Simulation summary

- Ba$_3$Br$_5$Cl [C2/c, No. 15]: r²SCAN+rVV10 electron mass (along b) 0.75 m_e, electron mass (at 2° from c) 0.76 m_e, electron mass (at 2° from the normal to the bc plane) 0.80 m_e
- GePtSi$_2$Sr [I4mm, No. 107]: r²SCAN unscreened plasma energy of free electrons 4.57 eV, least unscreened plasma energy over polarisations 3.85 eV, lowest plasmon 15.79 eV, sunlight absorbed by an opaque piece 43 %, daylight through a 10 nm film 33 %, width of hyperbolic range 0.00 eV
- amorphous Sc$_{0.8}$Ti$_{0.2}$O$_{1.6}$ on top of Si: r²SCAN with hybrid band edges (remark: a learned potential made the glass; this method failed its lab check) electron barrier 0.99 eV, hole barrier 3.43 eV
- CaCuO$_7$P$_2$ [P2$_1$/c, No. 14], neutral oxygen vacancy ($\mathrm{V_{O}}$), 4e site (0.5, 0.65, 0.15), under O-rich conditions: r²SCAN formation energy 3.92 eV
- Rh7Ag [Fm-3m]: LDA (VWN) density of states within about 0.2 eV of the Fermi level 1.601 states/eV per atom
- CsLiPu$_2$S$_4$ [Cmcm, No. 63]: r²SCAN+rVV10 shifted to the HSE06 gap onset of direct absorption at 10 per μm 1.90 eV, direct absorption at 589 nm 12 per μm
- Be$_2$GeP$_4$Ti [I$\bar{4}$, No. 82]: r²SCAN mean electron effective mass 0.46 electron masses
- Hf3In4 [P4/mbm]: r²SCAN wavelength (dip in reflectance) 740 nm, reflectance (dip in reflectance) 54 %
- Bi$_2$CuInO$_6$ [P1, No. 1]: r²SCAN+rVV10 largest atomic moment 0.62 μB, magnetisation 0.00 T, lead of parallel spins over the best other order -6.1 meV per magnetic atom
- orthorhombic distrontium silicide [Pnma, No. 62], lithium interstitial ($\mathrm{Li_{i}}$): HSE transition level above valence band (+1/0) 0.82 eV, transition level below conduction band (+1/0) 0.00 eV
- Ni$_3$Sn$_4$ [C2/m, No. 12], [010], [100] shear strain component = +1.2%: r²SCAN lowest optical phonon at the zone centre (negative if imaginary) 96.75 cm⁻¹
- barium monogermanide (BaGe) [Cmcm, No. 63]: r²SCAN bulk modulus 32 GPa